formula & symmetry & theory & result \\
\hline
hexagonal Ba₂CuZnSn₂ & P6̄m2, #187 & DFT (r2SCAN) & N(EF) including spin-orbit coupling 0.39 per eV per atom \\
hexagonal Zr₆CuSn₂ & P6̄2m, #189 & DFT (r2SCAN) & N(EF) including spin-orbit coupling 0.86 per eV per atom \\
tetragonal LaPtGa₂Ge & I4mm, #107 & DFT (r2SCAN) & N(EF) including spin-orbit coupling 0.27 per eV per atom \\
monoclinic Ba₃Sn₂Bi₃ & C2/m, #12 & r²SCAN+rVV10 & N(EF) including spin-orbit coupling 0.53 per eV per atom \\
Pt4Ag2Au5 & P-1 & DFT (r2SCAN) & N(EF) including spin-orbit coupling 0.42 per eV per atom \\
hexagonal LaRh₆Bi₄ & P6̄m2, #187 & DFT (r2SCAN) & N(EF) including spin-orbit coupling 0.57 per eV per atom \\
monoclinic Y₃IrI₃ & P2₁/m, #11 & r²SCAN+rVV10 & N(EF) including spin-orbit coupling 0.39 per eV per atom \\
tetragonal Rh₂CuSn & P4/mmm, #123 & DFT (r2SCAN) & N(EF) including spin-orbit coupling 0.48 per eV per atom \\
tetragonal AgTe₂Se & I4/mmm, #139 & r²SCAN+rVV10 & N(EF) including spin-orbit coupling 0.50 per eV per atom \\
MnRuIrAl & F-43m & DFT (r2SCAN) & N(EF) including spin-orbit coupling 0.49 per eV per atom; E_coh (SOC) 5.48 eV/atom \\
tetragonal CaIrAs & I4₁md, #109 & DFT (r2SCAN) & N(EF) including spin-orbit coupling 0.38 per eV per atom \\
orthorhombic Y₃BiAs & Pnma, #62 & r²SCAN+rVV10 & N(EF) including spin-orbit coupling 0.65 per eV per atom \\